First-principles data

r2SCAN meta-GGA gives In₂AlGaN₃P (Cm, no. 8) (remark: without LO-TO splitting) an ω_max(Γ) of 602 1/cm.
PET-OMat-S (machine-learned potential) gives LaBiO₂Te (I4mm, no. 107) (remark: without LO-TO splitting) an ω_max(Γ) of 388 1/cm.
SevenNet-0+D3(BJ) (machine-learned potential) gives alpha-selenium(IV) oxide (+2.25% shear deformation between [110] and [001]) (remark: without LO-TO splitting) an ω_max(Γ) of 858 1/cm.
DFT (PBEsol) predicts that MgIn₃ (I4/mmm, no. 139) (lattice fixed to that of TiIn₃) (remark: without LO-TO splitting) has an ω_max(Γ) of 231 1/cm.
r2SCAN meta-GGA predicts that Cu3MoS4 (P-43m) (remark: without LO-TO splitting) has an ω_max(Γ) of 408 1/cm.
MACE-MPA-0 (machine-learned potential) predicts that Mg2Hf2Ti (I4/mmm) (remark: without LO-TO splitting) has an ω_max(Γ) of 211 1/cm.
PET-OMAD-S (machine-learned potential) predicts that Ta₂W₂Re (I4mm, no. 107) (remark: without LO-TO splitting) has an ω_max(Γ) of 204 1/cm.
DFT (PBEsol) predicts that NbW₂MoC₄ (Cmm2, no. 35) (remark: without LO-TO splitting) has an ω_max(Γ) of 665 1/cm.
r2SCAN meta-GGA predicts that Y2Ge2O7 (C2/m) (-1% biaxial strain in the (001) plane) (remark: without LO-TO splitting) has an ω_max(Γ) of 976 1/cm.
r2SCAN meta-GGA gives TiIr2Ga (Fm-3m) (on the lattice of MnIr2Ga) (remark: without LO-TO splitting) an ω_max(Γ) of 259 1/cm.
MACE-MPA-0 (machine-learned potential) predicts that VWZr2C4 (R-3m) (remark: without LO-TO splitting) has an ω_max(Γ) of 654 1/cm.
r2SCAN meta-GGA predicts that Ta₄AlW₅ (P4/mmm, no. 123) (-1% (001) biaxial strain) (remark: without LO-TO splitting) has an ω_max(Γ) of 357 1/cm.
HISS gives LaCuAs (P6₃/mmc, no. 194) (remark: without LO-TO splitting) an ω_max(Γ) of 236 1/cm.
DFT (PBEsol) predicts that AgNi₂VS₄ (P4̄2m, no. 111) (+1.2% uniaxial deformation along [110]) (remark: without LO-TO splitting) has an ω_max(Γ) of 446 1/cm.
DFT (PBEsol) gives La₂Ni₂Sn (Immm, no. 71) (remark: without LO-TO splitting) an ω_max(Γ) of 163 1/cm.
r2SCAN meta-GGA predicts that Cd₂Sn₂As₂BiSb (C2, no. 5) (+1.2% uniaxial deformation along [100]) (remark: without LO-TO splitting) has an ω_max(Γ) of 200 1/cm.